DFT results

When AlAsGa₃P₃ (Cm) is calculated with PBEsol, the cell volume (16 atoms) is 332.7 Å³ and the volume per atom is 20.80 Å³.
We ran HSE06 on Mo₂Ta (P6₃/mmc) and found that its cell volume (Z = 4) is 201.9 Å³.
We ran PBEsol on Ga₆Ta₅ (Cmmm) and found that its cell volume is 353.8 Å³ and its number of atoms in the cell is 22.
When MgO₃Si (R3c) is calculated with PBEsol, the cell volume (hexagonal axes) is 255.9 Å³ and the number of formula units Z is 6.
We ran EAM (force field) on FePd3 (I4/mmm) and found that its cell volume (Z = 2) is 112.1 Å³.
We ran WC on beta′-RuTa and found that its cell volume is 31.18 Å³, its number of formula units Z is 1 and its volume per atom is 15.59 Å³.
When BrPPd (P2₁2₁2₁) is calculated with PET-OMAD-S (machine-learned potential), the cell volume is 241.5 Å³ and the number of atoms in the cell is 12.
We ran LDA on Si₂V₃ (P4/mbm) and found that its cell volume (Z = 2) is 125.8 Å³ and its volume per atom is 12.58 Å³.
When Ba2BiInO6 (C2/m) is calculated with r2SCAN, the cell volume is 303.2 Å³ and the number of atoms in the cell is 20.
We ran r2SCAN on BaCdMgTe₃ (Cmcm) and found that its cell volume is 789.1 Å³ and its number of formula units Z is 4.
We ran LDA on BaZnSiGe2 (I4mm) and found that its cell volume is 206.0 Å³ and its number of formula units Z is 2.
When CaP₂Zn₂ (P-3m1) is calculated with PET-MAD-S 1.6 (machine-learned potential), the cell volume is 95.22 Å³, the number of atoms in the cell is 5 and the volume per atom is 19.04 Å³.
When AlAu₄Ga (Pmc2₁) is calculated with PBEsol, the cell volume (12 atoms) is 197.8 Å³ and the volume per atom is 16.48 Å³.
We ran PBEsol on BaMgZn5P2 (P4/mmm) and found that its cell volume is 164.9 Å³ and its number of atoms in the cell is 9.
We ran r2SCAN+rVV10 on Cs2BeGeSe4 (Fddd) and found that its cell volume is 2043 Å³ and its number of formula units Z is 8.
We ran r2SCAN on AsIr₂Pd₂Sb (P4mm) and found that its cell volume is 101.9 Å³, its number of atoms in the cell is 6 and its volume per atom is 16.98 Å³.